Task: estimate the r²SCAN result for NbOsP (space group F-43m).
Answer: conventional cell volume 202.5 Å³, number of formula units Z 4 and volume per atom 16.87 Å³

Q: What does LDA give for Fe₂CoNi (space group P4/mmm)?
A: The conventional cell volume (Z = 1) is 42.27 Å³.

Q: What does r²SCAN+rVV10 give for In₂B₃N₃As₂ (space group R3m)?
A: The conventional cell volume (hexagonal axes) is 386.5 Å³, the number of atoms in the cell is 30 and the volume per atom is 12.88 Å³.

Q: What does TPSS give for zinc blende mercuric sulfide?
A: The conventional cell volume (8 atoms) is 217.2 Å³ and the volume per atom is 27.15 Å³.

Q: What does HSE06 give for SrCaSb₂N₂ (space group Pm)?
A: The conventional cell volume is 134.3 Å³, the number of formula units Z is 1 and the volume per atom is 22.39 Å³.

Q: What does r²SCAN give for NaLi2VO4 (space group Pmn21)?
A: The conventional cell volume (16 atoms) is 185.0 Å³ and the volume per atom is 11.56 Å³.

Q: What does HSE06 give for Ti₆PdPt (space group Pm-3)?
A: The conventional cell volume is 126.7 Å³, the number of atoms in the cell is 8 and the volume per atom is 15.84 Å³.

Q: What does HSE06 give for YAuGe (space group P6₃mc)?
A: The conventional cell volume (Z = 2) is 124.9 Å³.

Task: estimate the r²SCAN result for Zn₅SeS₄ (space group I-4).
Answer: conventional cell volume 403.2 Å³, number of formula units Z 2 and volume per atom 20.16 Å³

Task: estimate the r²SCAN result for CuInO (space group P3).
Answer: conventional cell volume 970.6 Å³ and number of formula units Z 24

Q: What does r²SCAN+rVV10 give for BiIn₃Te₆ (space group P2₁/m)?
A: The conventional cell volume is 732.4 Å³ and the number of formula units Z is 2.

Task: estimate the r²SCAN+D3(BJ) result for SnGeC₂ (space group Cmmm).
Answer: conventional cell volume 231.3 Å³ and number of formula units Z 4

Task: estimate the optB88-vdW result for TaNbRu₃ (space group Cmcm).
Answer: conventional cell volume 318.1 Å³, number of formula units Z 4 and volume per atom 15.90 Å³

Q: What does PBE give for Tl2PbF4 (space group I4/mmm)?
A: The conventional cell volume (Z = 2) is 327.3 Å³ and the volume per atom is 23.38 Å³.

Task: estimate the PBEsol result for Na₂HgS₂ (space group I4/mmm).
Answer: conventional cell volume (10 atoms) 255.8 Å³

Task: estimate the r²SCAN result for SrTi₂H₆ (space group P2₁/m).
Answer: conventional cell volume (72 atoms) 768.2 Å³